Simulation summary

Q: What does r2SCAN meta-GGA give for Sr8PtAg2 (space group C2/m)?
A: The PDOS(E$_{F}$) of strontium 4d orbitals per eV per atom of Sr is 0.70, the PDOS(E$_{F}$) of platinum 5d orbitals per eV per atom of Pt is 0.057 and the PDOS(E$_{F}$) of silver 4d orbitals per eV per atom of Ag is 0.023.

Q: What does r2SCAN meta-GGA give for the (011) surface of CuPSe (space group Pnma) (ending in CuP over Se)?
A: The shift of the outer P atoms toward the vacuum, relative to the slab midplane is -0.05 Å and the shift of the outer Cu atoms toward the vacuum, relative to the slab midplane is -0.58 Å.

Task: estimate the r2SCAN meta-GGA result for CaPtGa3 (space group I4mm).
Answer: Pt 5d orbital occupancy per atom 9.1, centroid of the occupied Pt 5d PDOS (E$_{F}$ = 0) -3.65 eV, Ga 4s orbital occupancy per atom 1.2, centroid of the occupied Ga 4s PDOS (E$_{F}$ = 0) -6.54 eV, Ga 4p orbital occupancy per atom 2.3 and centroid of the occupied Ga 4p PDOS (E$_{F}$ = 0) -3.42 eV

Q: What does r²SCAN+U give for trigonal NpNaCsF$_{6}$ (space group P$\bar{3}$1c)?
A: The magnitude of e²qQ/h at the Na site is 0.453 MHz, the highest zero-field quadrupole resonance frequency of the Na nuclei is 0.226 MHz, the F-site V$_{zz}$ is 2.79 ×10²¹ V/m² and the EFG asymmetry parameter η at the F site is 0.14.

Q: What does RS-DDH give for rhombohedral CS$_{14}$ (space group R$\bar{3}$m) (at 4.5 gigapascals)?
A: The calculated lowest direct band-gap energy E$_{dir}$ is 3.486 eV.

Q: What does r²SCAN+rVV10 give for Cs4CaF6 (space group R-3c)?
A: The magnetic moment per atom is 0.0 μB/atom.

Q: What does r²SCAN+rVV10 give for the (001) surface of LaTeCl (space group Pnma)?
A: The surface energy per unit area is 0.6 J/m².

Task: estimate the DFT (PBEsol) result for monoclinic CdSn$_{2}$MgTe$_{4}$ (space group P2/m).
Answer: heat of formation -0.4 eV atom⁻¹